Formula	Symmetry	System	Functional	Remark	Result
hafnium silicate (HfSiO4)	I41/amd	aluminum–boron defect pair (Al_Si–B_Si)	HSE06 hybrid DFT	Al_Si–B_Si can rearrange into a lower defect	total magnetisation (charge state 0) 0 Bohr magnetons; total magnetisation (charge state -1) 1 Bohr magnetons; total magnetisation (charge state -2) 0 Bohr magnetons
wurtzite gallium nitride	P63mc	magnesium–zinc defect pair (Mg_Ga–Zn_Ga)	HSE06 hybrid DFT	-	total magnetisation (charge state 0) 2 Bohr magnetons; total magnetisation (charge state -1) 1 Bohr magnetons; total magnetisation (charge state -2) 0 Bohr magnetons
wurtzite beryllium oxide	P63mc	boron replacing beryllium	HSE06 hybrid DFT	-	total magnetisation (charge state +1) 0 Bohr magnetons; total magnetisation (charge state -1) 0 Bohr magnetons; total magnetisation (charge state -3) 0 Bohr magnetons
w-aluminum nitride	-	calcium–lithium defect pair (Ca_Al–Li_Al)	HSE06 hybrid DFT	-	total magnetisation (charge state 0) 1 Bohr magnetons; total magnetisation (charge state -2) 1 Bohr magnetons; total magnetisation (charge state -3) 0 Bohr magnetons
zincblende zinc sulfide	-	silver–vacancy defect pair (Ag_Zn–V_Zn)	HSE06 hybrid DFT	the host may rearrange around Ag_Zn–v_Zn(0); Ag_Zn–v_Zn can rearrange into a lower defect	total magnetisation (charge state 0) 1 Bohr magnetons
cubic indium phosphide	F-43m	magnesium–vacancy defect pair (Mg_In–V_In)	HSE06 hybrid DFT	Mg_In–v_In(0) can rearrange into a lower defect; the host may rearrange around Mg_In–v_In(0); Mg_In–v_In can rearrange into a lower defect	total magnetisation (charge state 0) 0 Bohr magnetons
InGaZnO4	P2/m	Sn on Ga's site next to interstitial F, an ordered alloy	HSE06 hybrid DFT	-	total magnetisation (charge state +1) 1 Bohr magnetons; total magnetisation (charge state 0) 0 Bohr magnetons
monoclinic hafnium oxide	P21/c	tin–tantalum defect pair (Sn_Hf–Ta_Hf)	HSE06 hybrid DFT	some electrons of Sn_Hf–Ta_Hf(-3) may be the host's own	total magnetisation (charge state -3) 2 Bohr magnetons
beta-Ga2O3	C2/m	F on O's site next to N on O's site	HSE06 hybrid DFT	F_O–N_O(+4) may not be converged	total magnetisation (charge state +4) 2 Bohr magnetons
c-indium oxide	-	tin–zirconium defect pair (Sn_In–Zr_In)	HSE06 hybrid DFT	-	total magnetisation (charge state +2) 0 Bohr magnetons
ordered Hf0.5Zr0.5O2	Pc	silicon–vacancy defect pair (Si_Hf–V_Hf), ordered alloy	HSE06 hybrid DFT	Si_Hf–v_Hf(-4) may not be converged	total magnetisation (charge state -4) 0 Bohr magnetons
diamond cubic Si	Fd-3m	Sb on Si's site next to interstitial F	HSE06 hybrid DFT	-	total magnetisation (charge state +2) 0 Bohr magnetons; total magnetisation (charge state 0) 0 Bohr magnetons
quartz (silica)	P3221	nitrogen–lithium defect pair (N_O–Li_i)	HSE06 hybrid DFT	-	total magnetisation (charge state +1) 1 Bohr magnetons; total magnetisation (charge state 0) 0 Bohr magnetons
zinc-blende AlAs	F-43m	Si on Al's site next to a vacancy of As	HSE06 hybrid DFT	Si_Al–v_As can rearrange into a lower defect	total magnetisation (charge state +2) 0 Bohr magnetons; total magnetisation (charge state 0) 0 Bohr magnetons; total magnetisation (charge state -1) 1 Bohr magnetons
beta-Si3N4	P63/m	P on Si's site next to P on Si's site	HSE06 hybrid DFT	some electrons of P_Si–P_Si(-4) may be the host's own; P_Si–P_Si(-4) may not be converged	total magnetisation (charge state -4) 0 Bohr magnetons
ZnTe	F-43m	Al on Zn's site next to Al on Zn's site	HSE06 hybrid DFT	-	total magnetisation (charge state +2) 0 Bohr magnetons; total magnetisation (charge state 0) 0 Bohr magnetons
anatase titanium dioxide	I41/amd	aluminum replacing titanium	HSE06 hybrid DFT	the host may rearrange around Al_Ti(+1)	total magnetisation (charge state +1) 2 Bohr magnetons
rutile germanium dioxide	P42/mnm	germanium-site vacancy	HSE06 hybrid DFT	v_Ge can rearrange into a lower defect	total magnetisation (charge state -2) 2 Bohr magnetons; total magnetisation (charge state -3) 1 Bohr magnetons
sinoite (disilicon dinitride oxide)	-	boron–fluorine defect pair (B_Si–F_O)	HSE06 hybrid DFT	-	total magnetisation (charge state 0) 0 Bohr magnetons
wurtzite ZnO	P63mc	Cu on Zn's site next to interstitial Zn	HSE06 hybrid DFT	-	total magnetisation (charge state +1) 0 Bohr magnetons
monoclinic ZrO2	P21/c	Si on Zr's site next to interstitial F	HSE06 hybrid DFT	Si_Zr–F_i(+1) can rearrange into a lower defect; Si_Zr–F_i can rearrange into a lower defect; the host may rearrange around Si_Zr–F_i(+1)	total magnetisation (charge state +1) 2 Bohr magnetons
ZrSiO4	I41/amd	Y on Zr's site next to Y on Zr's site	HSE06 hybrid DFT	another spin is within 0.1 eV	total magnetisation (charge state 0) 2 Bohr magnetons
h-BN	P63/mmc	C on N's site next to a vacancy of B	HSE06 hybrid DFT	C_N–v_B(+2) can rearrange into a lower defect; C_N–v_B can rearrange into a lower defect	total magnetisation (charge state +2) 0 Bohr magnetons
diamond-cubic germanium	Fd-3m	arsenic-vacancy complex (As_Ge–V_Ge)	HSE06 hybrid DFT	-	total magnetisation (charge state 0) 1 Bohr magnetons; total magnetisation (charge state -2) 1 Bohr magnetons; total magnetisation (charge state -3) 0 Bohr magnetons
rhombohedral LaAlO3	R-3c	F on O's site next to a vacancy of O	HSE06 hybrid DFT	-	total magnetisation (charge state +3) 0 Bohr magnetons; total magnetisation (charge state +2) 1 Bohr magnetons; total magnetisation (charge state +1) 0 Bohr magnetons
zincblende gallium arsenide	F-43m	nitrogen–vacancy defect pair (N_As–V_As)	HSE06 hybrid DFT	N_As–v_As can rearrange into a lower defect	total magnetisation (charge state +3) 0 Bohr magnetons; total magnetisation (charge state +1) 0 Bohr magnetons; total magnetisation (charge state -1) 0 Bohr magnetons
2H-tungsten diselenide	-	niobium–phosphorus defect pair (Nb_W–P_Se)	HSE06 hybrid DFT	-	total magnetisation (charge state 0) 0 Bohr magnetons; total magnetisation (charge state -1) 1 Bohr magnetons; total magnetisation (charge state -2) 0 Bohr magnetons
α-Al2O3	R-3c	Ca on Al's site next to Ca on Al's site	HSE06 hybrid DFT	the host may rearrange around Ca_Al–Ca_Al(+1)	total magnetisation (charge state +1) 1 Bohr magnetons
4H-silicon carbide	P63mc	nitrogen–oxygen defect pair (N_i–O_i)	HSE06 hybrid DFT	N_i–O_i can rearrange into a lower defect; the host may rearrange around N_i–O_i(+1)	total magnetisation (charge state +1) 0 Bohr magnetons